{"formula": "MgZn5", "sg": "P-6m2", "xc": "DFT-PBEsol", "density of states within about 0.2 eV of the Fermi energy [states/eV per atom]": 0.253, "direction-averaged ωp [eV]": 7.768, "basal-plane Drude plasma energy ħω_p [eV]": 7.825, "c-axis Drude plasma frequency [eV]": 7.653, "ρ0λ averaged over transport directions [10⁻¹⁶ Ω m²]": 10.48, "ρλ figure of merit for basal-plane transport [10⁻¹⁶ Ω m²]": 10.43}
{"formula": "TaPt₃", "sg": "P6₃/mmc", "xc": "DFT-r2SCAN", "interband ε2 at 3 eV": 29, "interband ε2 at 5 eV": 11}
{"formula": "Pb₀.₇₅Rh₀.₂₅O₂", "sg": "P4₂/mnm", "case": "random substitutional alloy", "xc": "DFT-r2SCAN", "volume [Å3/atom]": 13}
{"formula": "AgZnInTe₃", "sg": "Cm", "xc": "perturbation theory (r²SCAN)", "high-frequency dielectric constant used as input to AMSET": 9.2}
{"formula": "a-Si–La–O–N (36.1 at.% Si, 4.5 at.% La, 20.8 at.% O and 38.7 at.% N)", "xc": "r²SCAN+rVV10", "remark": "a learned potential made the glass; this method failed its lab check; its conductivities tend to be low", "600 K thermal conductivity by the Allen-Feldman (AF) method [W/m-K]": 1.27}
{"formula": "InAlSe2", "sg": "Pnma", "case": "(001) surface", "xc": "r²SCAN+rVV10", "VBM depth below vacuum [eV]": 4.8}
{"formula": "BaCaCoN2", "sg": "C2/m", "case": "at 300 K", "xc": "DFT-r2SCAN", "heat-carrier mean free path (median) [nm]": 43, "median group velocity of heat-carrying phonons [km/s]": 2.2, "κ-weighted median phonon relaxation time [ps]": 15}
{"formula": "Pt₃CuAl₄", "sg": "Pmmm", "xc": "MS1", "optical reflectivity at a wavelength of 589 nm [%]": 63.62, "index of refraction at 589 nm": 2.423, "extinction coefficient at 589 nm": 3.864, "index of refraction at 193 nm": 1.920, "extinction coefficient at 193 nm": 1.824}
{"formula": "sinoite (disilicon dinitride oxide)", "case": "P atom occupying a Si lattice site complexed with a F atom occupying an O lattice site", "xc": "DFT-HSE06", "pair binding energy ((F(O)-P(Si))²⁺ from F(O)⁺ + P(Si)⁺, positive if bound) [eV]": -1.30, "pair binding energy ((F(O)-P(Si))⁰ from F(O)⁻ + P(Si)⁺, positive if bound) [eV]": 2.17, "pair binding energy ((F(O)-P(Si))²⁻ from F(O)⁻ + P(Si)⁻, positive if bound) [eV]": 1.01}
{"formula": "Zn₂MoO₄(TeO₃)", "sg": "P2₁", "case": "Tm atom occupying a Te lattice site", "xc": "r²SCAN with HSE06 band edges", "ZPL position for electron capture by a center of charge 0 [eV]": 2.63, "lattice relaxation energy for electron capture by the 0 charge state [eV]": 0.94, "mean phonon energy ħω for electron capture at q = 0 [meV]": 49, "lower bound on the Huang–Rhys factor S for electron capture in charge state 0": 19.1, "classical nonradiative multiphonon (NMP) barrier for electron capture in charge state 0 [eV]": 0.76, "peak emission energy Eem for electron capture at charge 0 (if radiative) [eV]": 1.69}
{"formula": "anti-K2NiF4-type Ca₄P₂O", "xc": "DFT-r2SCAN", "nearest-neighbour Ca–O distance [Å]": 2.24, "nearest-neighbour Ca–P distance [Å]": 2.87}
{"formula": "Pd₇Se₂", "sg": "P2₁/c", "case": "Ta at infinite dilution", "xc": "DFT-r2SCAN", "remark": "it replaces Se; with a chemical potential of -0.8 eV for the replaced atom", "ΔH_sol (elemental solute reference) [eV]": -1.42}
{"formula": "MgCu₅", "sg": "P6̄2m", "xc": "DFT-r2SCAN", "Mg-site Vzz [×10²¹ V/m²]": 0.34, "electric field gradient asymmetry η at the magnesium nucleus": 0.00, "magnitude of CQ(Mg) [MHz]": 1.65, "highest Mg NQR frequency [MHz]": 0.494}
{"formula": "Ca₅Ir₃O₁₂", "sg": "P6̄2m", "xc": "DFT-PBEsol", "calculated bandgap [eV]": 0.0}
{"formula": "FePdAs6", "sg": "C2/m", "xc": "DFT-r2SCAN", "nearest-neighbour Fe–As distance [Å]": 2.32, "nearest-neighbour Pd–As distance [Å]": 2.46}
{"formula": "Cu₆Br₅Cl", "sg": "P3m1", "xc": "r²SCAN+rVV10", "electron DOS effective mass [m_e]": 0.30, "electron effective density of states (Nc) at room temperature [cm⁻³]": 4.1e+18, "CB1–CB2 separation [eV]": 0.60, "hole eff. mass [m_e]": 4.3, "hole DOS mass mdh [m_e]": 10, "Nv at room temperature [cm⁻³]": 8.1e+20}